DFT results

Within r2SCAN+rVV10, non-crystalline Sn0.68Ga0.32O1.84 (remark: a learned potential made the glass) is found to have a density of 6.179 g/cm³, a Young's modulus of 124.427 GPa, a mean coordination of the cations of 5.542, a mean bond length of 2.020 Å and a formation energy of -1.799 eV/atom.

non-crystalline SiLaTiOxNy (Si:La:Ti = 50:41:9, O:N = 67:33) was studied in a learned potential, where its density equals 4.554 g/cm³, its number density equals 70.437 atoms/nm³ and its mean coordination of the cations equals 5.413.

hexagonal Hf2ZnN (P63/mmc) was studied in r2SCAN meta-GGA, where its density equals 11.69 g/cm³, its energy above competing phases equals 94 meV/atom, its cohesive energy equals 5.84 eV/atom and its states at Fermi level equals 0.37 per eV per atom.

monoclinic Ga2TiS5 (C2/m) was studied in r2SCAN+rVV10, where its density equals 3.30 g/cm³, its energy above competing phases equals 34 meV/atom, its cohesive energy equals 4.34 eV/atom and its states at Fermi level equals 0.10 per eV per atom.

TaNiGa (Cmcm) was studied in r2SCAN meta-GGA, where its density equals 12.46 g/cm³, its energy above competing phases equals 9 meV/atom and its states at Fermi level equals 0.65 per eV per atom.

non-crystalline Bi0.28Ti0.07Te0.65O1.86 was studied in r2SCAN+rVV10 (remark: a learned potential made the glass), where its density equals 6.26 g/cm³.

Within r2SCAN meta-GGA, trigonal B2AsP (P3m1) (1 + 1 superlattice) is found to have a density of 4.184 g/cm³, a mean distance to the nearest neighbour of 1.992 Å, a lattice constant a of 3.278 Å, a lattice constant c of 5.438 Å, a mean distance from P to its 4 nearest neighbours of 1.991 Å and a mean distance from As to its 4 nearest neighbours of 2.046 Å.

non-crystalline Sn0.05Ge0.22Sb0.14Se0.59 was studied in r2SCAN+rVV10 (remark: a learned potential made the glass), where its density equals 4.792 g/cm³, its Young's modulus equals 19.551 GPa, its mean coordination equals 2.663, its mean bond length equals 2.519 Å and its formation energy equals -0.204 eV/atom.

Within r2SCAN+rVV10, non-crystalline Zn0.4In0.28Hf0.18Ge0.14O1.46 (remark: a learned potential made the glass) is found to have a density of 6.68 g/cm³.

Within r2SCAN+rVV10, trigonal Zr2PON (P-3m1) is found to have a density of 5.57 g/cm³, an energy above competing phases of 37 meV/atom and a cohesive energy of 6.88 eV/atom.

ZnCo2S4 (Fd-3m) was studied in r2SCAN+rVV10, where its density equals 4.75 g/cm³, its energy above competing phases equals 3 meV/atom and its cohesive energy equals 4.09 eV/atom.

Within r2SCAN meta-GGA, monoclinic YSc2In3TeS5 (Cm) is found to have a density of 4.165 g/cm³, a mean distance to the nearest neighbour of 2.698 Å, a lattice constant a of 6.661 Å, a lattice constant b of 11.68 Å, a lattice constant c of 8.936 Å and a β of the conventional cell of 111.5 °.

rhombohedral Nb2WC2 (R3m) was studied in r2SCAN meta-GGA, where its density equals 10.51 g/cm³, its mean distance to the nearest neighbour equals 2.163 Å, its lattice constant a equals 3.114 Å, its lattice constant c equals 22.22 Å and its mean distance from the Nb site to its first shell of neighbours equals 2.223 Å.

Within r2SCAN+rVV10, rhombohedral Pb3As2 (R-3m) is found to have a density of 8.94 g/cm³, an energy above competing phases of -20 meV/atom, a cohesive energy of 3.19 eV/atom and a states at Fermi level of 0.17 per eV per atom.

orthorhombic In4BiP3 (Imma) was studied in r2SCAN meta-GGA, where its density equals 5.251 g/cm³, its mean distance to the nearest neighbour equals 2.600 Å, its lattice constant a equals 8.648 Å, its lattice constant b equals 10.35 Å, its lattice constant c equals 10.76 Å and its mean distance from Bi to its 4 nearest neighbours equals 2.830 Å.

Within r2SCAN meta-GGA, Sr2Ga2O5 (Pbca) is found to have a density of 5.18 g/cm³, an energy above competing phases of 0 meV/atom and a cohesive energy of 5.20 eV/atom.

Within r2SCAN+rVV10, CuTiS2 (Pm) is found to have a density of 4.40 g/cm³, an energy above competing phases of 117 meV/atom, a cohesive energy of 4.89 eV/atom and a states at Fermi level of 0.20 per eV per atom.

hexagonal Nb2Sn (P63/mmc) was studied in r2SCAN meta-GGA, where its density equals 8.84 g/cm³, its energy above competing phases equals 154 meV/atom, its cohesive energy equals 5.43 eV/atom and its states at Fermi level equals 0.90 per eV per atom.

non-crystalline Sb0.11Te0.89 was studied in r2SCAN+rVV10 (remark: a learned potential made the glass), where its density equals 5.87 g/cm³.

amorphous As27Se73 was studied in r2SCAN+rVV10 (remark: a learned potential made the glass), where its density equals 4.37 g/cm³.

SrBiNbO5 (Pnma) was studied in r2SCAN meta-GGA, where its density equals 6.04 g/cm³, its energy above competing phases equals 52 meV/atom and its cohesive energy equals 5.64 eV/atom.

tetragonal ScNi2B2C (I4/mmm) was studied in r2SCAN meta-GGA, where its density equals 5.43 g/cm³, its energy above competing phases equals -4 meV/atom, its cohesive energy equals 6.09 eV/atom and its states at Fermi level equals 0.54 per eV per atom.

Within r2SCAN+U, orthorhombic Fe4O5 (Cmcm) is found to have a density of 5.58 g/cm³ and an energy above competing phases of 68 meV/atom.

monoclinic RbV5Se8 (C2/m) was studied in r2SCAN+rVV10, where its density equals 5.47 g/cm³, its energy above competing phases equals -3 meV/atom, its cohesive energy equals 4.44 eV/atom and its states at Fermi level equals 0.21 per eV per atom.